Calculated properties

formula & space group & theory & result & experiment \\
\hline
Fe9 O10 & P-1 & r2SCAN+U & largest site-resolved magnetic moment 3.93 μB; volume magnetization μ_0M 0.35 T; ferromagnetic stabilization energy relative to the lowest competing magnetic order -45 meV per magnetic atom & Fe0.9O (alloy, Fm-3m): saturation magnetisation = 0.251 T (298 K, anomalous ferromagnetic-like off-stoichiometric sputtered film, antiferromagnetic in bulk, SQUID magnetometry) \\
Cr1 Fe1 Ge1 & P4/mmm & r2SCAN meta-GGA & largest site-resolved magnetic moment 2.96 μB; volume magnetization μ_0M 0.04 T; abs(P(E_F)) 68 % & - \\